DFT results

When Pt₃RuU₂Si₄ (space group P4̄m2, No. 115) is calculated with DFT-r2SCAN, the mean Bader atomic volume of uranium is 19.9 Å³, the mean Bader atomic volume of ruthenium is 18.3 Å³, the mean Bader atomic volume of platinum is 22.8 Å³ and the mean Bader atomic volume of silicon is 11.2 Å³.
We ran DFT-r2SCAN on Au₂Ca₅Sb (space group I4/mcm, No. 140) and found that its mean Bader atomic volume of calcium is 17.1 Å³, its mean Bader atomic volume of gold is 43.2 Å³ and its mean Bader atomic volume of antimony is 59.2 Å³.
When Al₄GaAg (space group P2₁/m, No. 11) is calculated with DFT-r2SCAN, the mean Bader atomic volume of silver is 20.1 Å³, the mean Bader atomic volume of gallium is 19.4 Å³ and the mean Bader atomic volume of aluminum is 14.7 Å³.
We ran DFT-r2SCAN on Ga₂Li₂KGe₂ (space group R3̄m, No. 166) and found that its mean Bader atomic volume of potassium is 22.8 Å³, its mean Bader atomic volume of lithium is 3.5 Å³, its mean Bader atomic volume of gallium is 23.5 Å³ and its mean Bader atomic volume of germanium is 33.5 Å³.
When Ag₃Mg₈Ba₃ (space group Immm, No. 71) is calculated with DFT-r2SCAN, the mean Bader atomic volume of barium is 32.1 Å³, the mean Bader atomic volume of magnesium is 21.6 Å³ and the mean Bader atomic volume of silver is 47.0 Å³.
When Ba5BiI5 (space group C2/m) is calculated with r2SCAN+rVV10, the mean Bader atomic volume of barium is 31.4 Å³, the mean Bader atomic volume of bismuth is 61.7 Å³ and the mean Bader atomic volume of iodine is 55.9 Å³.
When Ag₂Mg₄La (space group Cmmm, No. 65) is calculated with DFT-r2SCAN, the mean Bader atomic volume of lanthanum is 25.7 Å³, the mean Bader atomic volume of magnesium is 14.9 Å³ and the mean Bader atomic volume of silver is 40.0 Å³.
When AuHgNaS₂ (space group Pccm, No. 49) is calculated with r2SCAN+rVV10, the mean Bader atomic volume of sodium is 9.3 Å³, the mean Bader atomic volume of mercury is 24.0 Å³, the mean Bader atomic volume of gold is 28.8 Å³ and the mean Bader atomic volume of sulfur is 27.2 Å³.
We ran DFT-r2SCAN on ordered CaMg₀.₅Zn₁.₅Sn₂ (space group P4̄m2, No. 115) and found that its mean Bader atomic volume of calcium is 16.3 Å³, its mean Bader atomic volume of magnesium is 7.2 Å³, its mean Bader atomic volume of zinc is 20.2 Å³ and its mean Bader atomic volume of tin is 35.1 Å³.
When AgMg₅Ba₆ (space group Cmmm, No. 65) is calculated with DFT-r2SCAN, the mean Bader atomic volume of barium is 35.7 Å³, the mean Bader atomic volume of magnesium is 45.6 Å³ and the mean Bader atomic volume of silver is 44.7 Å³.
When ScYS₃ (space group Pnma, No. 62) is calculated with DFT-r2SCAN, the mean Bader atomic volume of yttrium is 14.7 Å³, the mean Bader atomic volume of scandium is 9.8 Å³ and the mean Bader atomic volume of sulfur is 27.3 Å³.
We ran DFT-r2SCAN on AlNaSeS (space group Cc, No. 9) and found that its mean Bader atomic volume of sodium is 10.5 Å³, its mean Bader atomic volume of aluminum is 5.7 Å³, its mean Bader atomic volume of selenium is 42.9 Å³ and its mean Bader atomic volume of sulfur is 38.0 Å³.
We ran r2SCAN+rVV10 on Cs4TlI5 (space group I4) and found that its mean Bader atomic volume of cesium is 41.9 Å³, its mean Bader atomic volume of thallium is 37.5 Å³ and its mean Bader atomic volume of iodine is 61.5 Å³.
We ran DFT-r2SCAN on GaZn₅Y₆ (space group Cmmm, No. 65) and found that its mean Bader atomic volume of yttrium is 17.5 Å³, its mean Bader atomic volume of zinc is 27.3 Å³ and its mean Bader atomic volume of gallium is 30.6 Å³.
We ran r2SCAN+U+rVV10 on C4H6Mn2O6 (space group P21/c) and found that its mean Bader atomic volume of manganese is 10.2 Å³, its mean Bader atomic volume of hydrogen is 5.9 Å³, its mean Bader atomic volume of carbon is 6.5 Å³ and its mean Bader atomic volume of oxygen is 14.8 Å³.
When RuAsPo (space group P21/c) is calculated with DFT-r2SCAN, the mean Bader atomic volume of ruthenium is 17.2 Å³, the mean Bader atomic volume of arsenic is 19.5 Å³ and the mean Bader atomic volume of polonium is 26.9 Å³.